Computed values

[SevenNet-l3i5 (machine-learned potential)] Ti4Cr (I4/m, #87), lattice parameters set to V4Cr values: softest optical mode frequency at q = 0 (negative if unstable) = 98.59 cm-1
[PET-OMAD-S (machine-learned potential)] Mg2CuAlSe4 (I-42m), +1.5% biaxial strain in the (100) plane: softest optical mode frequency at q = 0 (negative if unstable) = 64.47 cm-1